Computed values

r2SCAN meta-GGA predicts that ordered YTe₀.₂₅S₀.₇₅ (No. 194) has a ΔE_hull of 9 meV per atom, an atomization energy per atom of 5.55 eV atom⁻¹, a density of states at the Fermi energy of 0.33 per eV per atom, a bare Sommerfeld coefficient of 1.58 mJ/(mol K²), a density of 5.23 g cm⁻³ and a SOC-corrected formation energy of -2.093 eV atom⁻¹.